First-principles data

Task: estimate the r2SCAN+rVV10 result for trigonal W3Te2Se2S2 in P3m1.
Answer: cell volume (9 atoms) 197.2 Å³

Task: estimate the r2SCAN result for VMoN2 in Pmm2.
Answer: cell volume (4 atoms) 37.20 Å³

Q: What does rVV10 give for Na2ScO6I in R-3?
A: The unit cell volume (hexagonal axes) is 362.0 Å³, the number of atoms in the cell is 30 and the volume per atom is 12.07 Å³.

Task: estimate the r2SCAN result for TiN in P-62m.
Answer: unit-cell volume 62.78 Å³ and number of atoms in the cell 6

Q: What does HSE06 give for orthorhombic tristrontium aluminate in P21212?
A: The volume of the conventional unit cell (Z = 6) is 1010 Å³ and the volume per atom is 15.30 Å³.

Q: What does PBEsol give for trigonal Mg2TaSe3 in P-3m1?
A: The volume of the unit cell is 114.3 Å³, the number of atoms in the cell is 6 and the volume per atom is 19.04 Å³.

Q: What does r2SCAN+rVV10 give for HgHf2CS2 in R-3m?
A: The volume of the conventional unit cell (hexagonal axes, Z = 3) is 351.4 Å³ and the volume per atom is 19.52 Å³.

Task: estimate the MACE-MPA-0 (machine-learned potential) result for tetragonal ZrTaSi2 in P4/mmm.
Answer: cell volume V (Z = 1) 71.71 Å³